Formula  Space group  System  Theory  Remark  Result
SrCuCo2F8  Cmmm  -  r2SCAN+U  -  hole mass (along b) 2.7 m_e; hole mass (along a) 40 m_e
4H-silicon carbide  -  hafnium interstitial migration, charge state +4  HSE06  this method missed its lab check  migration barrier (within the (0 0 1) plane) 2.26 eV
CrPt2Cu  P4/mmm  -  r2SCAN  -  magnetic moment 0.82 μB per atom
Pb2GeS3  Amm2, No. 38  -  SevenNet-0 (machine-learned potential)  without LO-TO splitting  highest zone-center phonon 282 cm⁻¹